| Compound | Symmetry | Method | Interband ε2 (0.5 eV) | Interband ε2 (0.75 eV) | Interband ε2 (1 eV) | Interband ε2 (1.25 eV) | Interband ε2 (1.5 eV) | Interband ε2 (2 eV) |
|---|---|---|---|---|---|---|---|---|
| YSc2GaO | P4/mmm | r2SCAN | 1.3 | 13 | 16 | 17 | 25 | 24 |